formula  space group  functional  formation energy relative to the convex hull [meV/atom]  E_coh [eV/atom]  mass density [g/cm3]  formation energy E_f calculated with spin–orbit coupling (SOC) [eV/atom]
BiIrO6Y  P-31c  r2SCAN meta-GGA  85  5.10  7.78  -1.660